hexagonal ZnCd2S3 (P6_3mc, #186) / DFT-PBEsol / unit-cell volume (12 atoms) 273.0 Å³
rhombohedral BiFeO3 (BFO) (R-3c, #167) / DFT-r2SCAN / unit-cell volume (hexagonal axes) 360.9 Å³ / number of formula units Z 6 / volume per atom 12.03 Å³
tetragonal AlSb (aluminium antimonide) (P4_2/mnm, #136) / DFT-r2SCAN / unit-cell volume (Z = 4) 247.8 Å³
orthorhombic CaB2O4 (calcium metaborate) (Cccm, #66) / DFT (LDA) / unit-cell volume 256.9 Å³ / number of formula units Z 4
tetragonal MoWGe4 (P4/mmm, #123) / WC / unit-cell volume 89.90 Å³ / number of formula units Z 1
defect chalcopyrite cadmium gallium sulfide (I-4, #82) / MACE-MPA-0 (machine-learned potential) / unit-cell volume 330.6 Å³ / number of formula units Z 2
tetragonal Mg2ErSr (P4/mmm, #123) / DFT-r2SCAN / unit-cell volume 124.6 Å³ / number of formula units Z 1 / volume per atom 31.16 Å³
AlIr (R-3m) / PET-OMat-S (machine-learned potential) / unit-cell volume (hexagonal axes, 6 atoms) 86.54 Å³ / volume per atom 14.42 Å³
UNi2P2 (P4/nmm) / DFT-HSE06 (remark: doubtful) / unit-cell volume (Z = 2) 142.9 Å³
monoclinic NiBiO2F (Cm, #8) / HSE06+D3 / unit-cell volume 255.0 Å³ / number of formula units Z 4 / volume per atom 12.75 Å³
orthorhombic MoSi2 (moly disilicide) (Cmcm, #63) / HSEsol / unit-cell volume 158.8 Å³ / number of formula units Z 4 / volume per atom 13.23 Å³
tetragonal Pt4Fe (I4/m, #87) / PET-OMat-S (machine-learned potential) / unit-cell volume 150.3 Å³ / number of formula units Z 2 / volume per atom 15.03 Å³
rhombohedral Ge2Si3C3Sn2 (R3m, #160) / SevenNet-0 (machine-learned potential) / unit-cell volume (hexagonal axes, Z = 3) 494.2 Å³ / volume per atom 16.47 Å³
orthorhombic In4NiHo (Cmcm, #63) / DFT-r2SCAN / unit-cell volume 517.4 Å³ / number of formula units Z 4 / volume per atom 21.56 Å³
cubic lanthanum aluminum oxide (Pm-3m, #221) / DFT-r2SCAN / unit-cell volume (Z = 1) 54.30 Å³
trigonal Sn2Ir2Mg (P-3m1, #164) / r²SCAN+SOC / unit-cell volume (5 atoms) 94.00 Å³ / volume per atom 18.80 Å³
antifluorite potassium hexachlororhenate(IV) / SCAN (remark: not the ground state) / unit-cell volume 926.2 Å³ / number of atoms in the cell 36 / volume per atom 25.73 Å³
hexagonal InMgCa (P6_3/mmc, #194) / DFT-r2SCAN / unit-cell volume 161.1 Å³ / number of atoms in the cell 6
monoclinic Mo2WTa (C2/m, #12) / r²SCAN+D3(BJ)-ATM+SOC / unit-cell volume (8 atoms) 128.8 Å³
monoclinic Ni3NbSe5 (C2/m, #12) / r²SCAN+rVV10 / unit-cell volume 630.4 Å³ / number of formula units Z 4
hexagonal PdAg3Co12 (P-6m2, #187) / DFT-PBEsol / unit-cell volume 191.0 Å³ / number of atoms in the cell 16
monoclinic Li3NbO4 (trilithium niobate) (C2, #5) / DFT-r2SCAN / unit-cell volume (32 atoms) 292.8 Å³ / volume per atom 9.150 Å³
monoclinic NbW2ZrC4 (C2/m, #12) / MACE-MPA-0 (machine-learned potential) / unit-cell volume (16 atoms) 181.3 Å³
ScGaO3 (R3c) / MACE-MPA-0+D3(BJ) (machine-learned potential) / unit-cell volume (hexagonal axes, Z = 6) 322.0 Å³
monoclinic AuAg2LiNa2C6 (C2, #5) / vdW-DF2 / unit-cell volume 493.6 Å³ / number of atoms in the cell 24
Co3V2O8 (C2/m) / r²SCAN+U / unit-cell volume (26 atoms) 301.9 Å³ / volume per atom 11.61 Å³
Rb2Co3SnF12 (R-3m) / PBE+U / unit-cell volume (hexagonal axes) 929.3 Å³ / number of formula units Z 3
VAl12 (Im-3) / DFT-PBEsol / unit-cell volume (Z = 2) 425.2 Å³
tetragonal MoVTa10 (I4/mmm, #139) / DFT-HSE06 / unit-cell volume 419.3 Å³ / number of formula units Z 2
triclinic PbCd2SiPAs3 (P1, #1) / SevenNet-0 (machine-learned potential) / unit-cell volume (8 atoms) 220.0 Å³ / volume per atom 27.49 Å³
orthorhombic Y2Si2O7 (YDS) (Pnma, #62) / DFT-HSE06 / unit-cell volume 561.9 Å³ / number of atoms in the cell 44
orthorhombic elemental iodine / vdW-DF2 / unit-cell volume (8 atoms) 379.1 Å³